When RbNi3In4 (R-3m) is calculated with r²SCAN+rVV10, the volume of the unit cell (hexagonal axes, Z = 6) is 1050 Å³. When Hf2SiGeO8 (I-4m2) is calculated with hybrid DFT (HSE06), the unit cell volume is 265.7 Å³ and the number of formula units Z is 2. We ran hybrid DFT (HSE06) on strontium tantalum oxynitride (Cc) and found that its unit cell volume (Z = 4) is 262.8 Å³. When PdCoOS (R3m) is calculated with LAK, the volume of the conventional unit cell (hexagonal axes, Z = 3) is 165.4 Å³. When TlNbCl3 (P-6) is calculated with r²SCAN+U, the unit cell volume (Z = 2) is 257.9 Å³ and the volume per atom is 25.79 Å³. When C14H8S2 (P21/c) is calculated with r²SCAN+D3(BJ), the unit cell volume (Z = 2) is 517.4 Å³. We ran r²SCAN+rVV10 on HfVS2Se2 (P-3m1) and found that its volume of the unit cell (Z = 1) is 129.6 Å³. We ran SevenNet-l3i5+D3(BJ) (machine-learned potential) on 9R perovskite barium metasilicate and found that its cell volume V (hexagonal axes) is 537.8 Å³ and its number of atoms in the cell is 45. When CaHg3Cd8S12 (P1) is calculated with HSEsol, the cell volume V is 603.1 Å³, the number of formula units Z is 1 and the volume per atom is 25.13 Å³. When InGaBi2 (P-4m2) is calculated with PBE+D3(BJ), the conventional cell volume is 139.9 Å³, the number of formula units Z is 1 and the volume per atom is 34.98 Å³. We ran DFT (PBE) on Ge4S3Se (C2/m) and found that its unit cell volume is 331.5 Å³ and its number of formula units Z is 2. We ran DFT-LDA on K2Cd2SPo2 (C2/m) and found that its unit cell volume (14 atoms) is 452.7 Å³. When Ta2FeNi4 (C2/m) is calculated with DFT (r2SCAN), the unit cell volume is 175.3 Å³, the number of formula units Z is 2 and the volume per atom is 12.52 Å³. We ran DFT (r2SCAN) on tetragonal double perovskite barium holmium tantalate and found that its volume of the unit cell (20 atoms) is 299.8 Å³. We ran GFN1-xTB (tight binding) on InAl2P3 (P3m1) and found that its unit cell volume is 138.6 Å³, its number of formula units Z is 1 and its volume per atom is 23.10 Å³. We ran SG4 on RuPtAl2 (P4/mmm) and found that its conventional cell volume is 54.03 Å³ and its number of formula units Z is 1.